At the r²SCAN + spin-orbit coupling level, Ba3SiO in Imma (remark: The undoped crystal's own electrons and holes change the coefficient by 10 μV/K or more up to 10¹⁸ per cm³ at 300 K, up to 10¹⁹ at 600 K and up to 10²⁰ at 900 K, and the second set's often at heavier doping and lower temperature too. Those values hang on the gap, and on giving electrons and holes the same relaxation time. r2SCAN usually makes a gap too narrow. HSE06 gives these bands a gap of 0.34 eV) shows a Seebeck coefficient along a at zero doping and T = 300 K of -11 uV/K, a Seebeck coefficient along a at zero doping and T = 600 K of -41 uV/K, a Seebeck coefficient along a at zero doping and T = 900 K of -52 uV/K, an intrinsic Seebeck coefficient along the b axis at room temperature of -308 uV/K, an intrinsic Seebeck coefficient along the b axis at 600 K of -93 uV/K and an intrinsic Seebeck coefficient along the b axis at 900 K of -22 uV/K.
At the r²SCAN + spin-orbit coupling level, Mg2HgSe3 in Cc shows an intrinsic Seebeck coefficient along the direction of highest electrical conductivity at 900 K of -633 uV/K, a thermoelectric power of the undoped crystal along its second-best conducting axis at 900 K of -710 uV/K and an intrinsic Seebeck coefficient along the least conductive principal axis at 900 K of -819 uV/K.